DFT results

compound	symmetry	case	functional	result	measured
α-WB	I41/amd	-	LDA	ΔH_f -0.4 eV/atom	formation enthalpy -63 kJ/mol, or -0.326 eV/atom (α, tetragonal Bg α-MoB-type, 298 K)
monoclinic AlSiNSeF2	P21/c	-	r2SCAN+rVV10	ΔH_f -2.1 eV/atom	-
monoclinic MgZnHfTiN4	P2/m	+2.4% biaxial strain in the (001) plane, other dimensions held	PBEsol	lowest q = 0 optical phonon frequency ν_opt (minus sign if imaginary) -236.1 cm^-1	-
Y2NiPt3Ga4	P-4m2	-	r²SCAN	Drude plasma frequency 3.98 eV; RMS Fermi velocity 4.39 ×10⁵ m/s; figure of merit ρ_0λ 14.9 ×10⁻¹⁶ Ω m²; minimum plasma energy ħω_p 2.58 eV; ħω_p (max) 4.52 eV; product of bulk resistivity and mean free path (ρ_0λ) along the optimal axis 11.5 ×10⁻¹⁶ Ω m²	-